Calculated properties

According to r2SCAN+rVV10 with HSE06 band edges, a Mg-for-In substitution (Mg_In) in In5AgSe8 (P-42m, tetragonal) (1b position, fractional coordinates 0.5, 0.5, 0.5, optimal growth conditions for forming the defect) has a formation energy with Fermi level in mid gap of 0.29 eV.

At the r2SCAN+rVV10 level, Rb6I5Br (C2/m) shows a distance to the next valence band of 0.00 eV.

According to hybrid DFT (HSE06), a F–C defect pair (F_i–C_O) in baddeleyite-type hafnia (remark: C_O–F_i(+5) can rearrange into a lower defect; C_O–F_i(+5) may not be converged; C_O–F_i can rearrange into a lower defect; the host may rearrange around C_O(+6); C_O(+6) may not be converged; F_i can rearrange into a lower defect) has a binding energy (positive if they attract) (C_O(+6) + F_i(-1) → C_O–F_i(+5)) of 1.51 eV.

At the SevenNet-0 (machine-learned potential) level, Nb2Cr4Mo3 (P-3m1) shows an energy of formation of -0.03 eV per atom.

At the HISS level, ZrNb2ReS8 (P3m1) (+1.6% biaxial strain in the (0001) plane) shows a computed band gap of 0.00 eV.

According to DFT (r2SCAN), Rh2SrSi (Pmmn, orthorhombic) has an interband ε2 (0.5 eV) of 35, an interband ε2 (0.75 eV) of 35, an interband ε2 (1 eV) of 26, an interband ε2 (1.25 eV) of 23, an interband ε2 (1.5 eV) of 20 and an interband ε2 (2 eV) of 16.

According to DFT (r2SCAN), Al2GaNi6 (P-3m1, trigonal) has a colour CIELAB (L*) of 79, a colour CIELAB (a*) of 1, a colour CIELAB (b*) of 8 and a colour CIELAB (C*) of 8.

At the DFT (r2SCAN) level, the (010) surface of V4Rh (C2/m) shows a work function of 4.55 eV.